derived from AMSET without the carriers' screening of phonons (r2SCAN's bands fitted to HSE06's, with spin-orbit coupling), and from the phonons' Boltzmann equation (r2SCAN) gives delafossite GaCuO$_{2}$ (space group R$\bar{3}$m, rhombohedral) a figure of merit zT at 600 K and optimal electron doping, with κ$_{l}$ scaled from its 300 K value of 0.0172.